Calculated properties

DFT-r2SCAN run on PtGaF6 (space group No. 2) finished: hole mass (at 2° from [1−11]) = 7.4 m_e
r2SCAN with HSE06 band edges run on NaCa2IO6 (space group P21/c), F on O's site, site 4e at 0.26 0.73 0.43 finished: zero phonon line (hole capture at charge 0) = 3.00 eV, relaxation energy (hole capture at charge 0) = 1.50 eV, mean phonon energy (hole capture at charge 0) = 58 meV, lower bound on the Huang Rhys factor (hole capture at charge 0) = 25.8, classical barrier to nonradiative capture (hole capture at charge 0) = 0.37 eV, emission peak if radiative (hole capture at charge 0) = 1.50 eV
DFT-r2SCAN run on MgCoP (space group P4/nmm) finished: field gradient Vzz (Mg) = -1.35 ×10²¹ V/m², field gradient's asymmetry (Mg) = 0.00, quadrupole coupling size (Mg) = 6.51 MHz, highest NQR line (Mg) = 1.95 MHz, field gradient Vzz (Co) = -0.90 ×10²¹ V/m², field gradient's asymmetry (Co) = 0.00
vdW-DF2 run on Au2CdSiS4 (space group No. 31) finished: formation energy = -0.4 eV/atom
DFT-HSE06 run on amorphous O0.6667Zr0.1667Si0.1667, B at an interstitial site, avg. over sites (remark: this method failed its lab check; a learned potential made the glass) finished: transition level above valence band (+3/+2) = 4.17 eV, transition level below conduction band (+3/+2) = 1.40 eV, transition level above valence band (+2/+1) = 3.69 eV, transition level below conduction band (+2/+1) = 1.87 eV, transition level above valence band (+3/+1) = 3.93 eV, transition level below conduction band (+3/+1) = 1.64 eV
r2SCAN+rVV10 shifted to the HSE06 gap run on BaCa3Se4 (space group P63/mmc) finished: refractive index at 589 nm (across c) = 2.35, refractive index at 589 nm (along c) = 2.41
r2SCAN+rVV10 run on BaAl2Se2S2 (space group No. 66), temperature: 600 K finished: lattice thermal conductivity (a) = 2.0 W/(m K), lattice thermal conductivity (b) = 1.2 W/(m K), lattice thermal conductivity (c) = 0.94 W/(m K)
DFT-PBEsol run on Cd4STeSe2 (space group No. 7) finished: highest zone-centre vibration of the computed cell = 265.1 cm⁻¹, energy of mixing from Cd4SSe3 and Cd4STe3 in the Pmn21 structure = 4.884 meV/atom, hole mass (harmonic mean over directions) = 0.197 m_e
r2SCAN+U+rVV10 run on CsVCl3 (space group No. 194) finished: formation energy = -2.0 eV/atom
DFT (LDA) run on Sn3Si2 (space group No. 8), neutral vacant Sn site (site 1 of 6), 30-atom simulation cell, Si-rich chemical potentials finished: formation energy = 1.6 eV
DFT-HSE06 run on (AsxSb1−x)2Te3 (x = 0.2335) (space group No. 166), randomly substituted solid solution finished: calculated band gap = 0.5 eV
DFT-r2SCAN run on Ba3Ag4Sn2 (space group No. 12) finished: unscreened plasma energy of free electrons = 2.20 eV, least unscreened plasma energy over polarisations = 0.82 eV, lowest plasmon = 8.43 eV, plasmonic quality −ε1/ε2 at 633 nm = 0.65, sunlight absorbed by an opaque piece = 45 %, daylight through a 10 nm film = 49 %
DFT-r2SCAN run on Ca2AuZn4Ga3 (space group No. 115) finished: calculated band gap with spin-orbit coupling = 0.00 eV
DFT-r2SCAN run on Y10IrAl3 (space group No. 194), (10-10) slab, top layer a half-occupied layer of Y, then Y finished: work function = 2.9 eV
DFT-r2SCAN run on KTm2Cu3Se5 (space group No. 63), neutral vacant Cu site, 8f site at (0, 0.42, 0.53), Cu-rich conditions finished: unrelaxed formation energy = 0.21 eV
DFT-r2SCAN run on Ti7RuAl24 (space group No. 123), dilute solid solution of ruthenium finished: heat of solution of the dopant = -1.71 eV, heat of solution of the dopant at saturation = 0.69 eV, change of volume by one atom of the dopant = -7.1 Å³
HISS run on Ba2CaS3 (space group No. 164) finished: volume = 29 Å³/atom
DFT-r2SCAN run on B2O3 (space group No. 206) finished: formation energy = -2.5 eV/atom [observed: B2O3 (phase not stated): formation enthalpy = -1263.6 kJ/mol (298 K)]
DFT-r2SCAN run on Bi2CdGeO6 (space group P21/c) finished: nearest neighbours (Ge–O) = 1.75 Å, nearest neighbours (Bi–O) = 2.12 Å, nearest neighbours (Cd–O) = 2.21 Å
DFT-r2SCAN run on Pb3HgTe4 (space group C2/c), P1 order with 42% unlike pairs finished: formation energy = -0.4 eV/atom
DFT-r2SCAN run on Y2Ni2Ga (space group No. 71), (001) in-plane biaxial strain of +0.75% (remark: without LO-TO splitting) finished: highest zone-center phonon = 195 cm-1
DFT-r2SCAN run on Zr3PdAl3Si2 (space group No. 189) (remark: metallic, and in good metals electrons carry most of the heat) finished: electronic thermal conductivity by Wiedemann Franz at 300 K = 5.8 W/(m K), bulk over shear modulus = 2.21, longitudinal sound speed = 6.33 km/s, transverse sound speed = 3.37 km/s, mean sound speed = 3.76 km/s, Debye temperature = 436 K, minimum lattice thermal conductivity = 1.1 W/(m K)
DFT-r2SCAN run on Nb2TaMo2 (space group No. 139) finished: density = 10.94 g/cm³, mean distance to the nearest neighbour = 2.784 Å, lattice constant a = 3.218 Å, lattice constant c = 16.38 Å, mean distance from the Ta site to its 8 nearest neighbours = 2.846 Å
DFT-r2SCAN run on Hg2SeTe (space group No. 160), (11-20) in-plane biaxial strain of +4.5% finished: lowest optical phonon at the zone centre (negative if imaginary) = 18.83 cm⁻¹